First-principles data

Formula & Space group & System & Method & Frequency ω at which the normalized cumulative κ$_{L}$ reaches 50% [cm-1] & Frequency ω at which the normalized cumulative κ$_{L}$ reaches 90% [cm-1] \\
\hline
Ba$_{2}$GaTaO$_{6}$ & Fm-3m, No. 225 & calculated at 300 K & r2SCAN & 83 & 316 \\
RbCl & Pm-3m & at 300 K & r2SCAN+rVV10 & 41 & 102 \\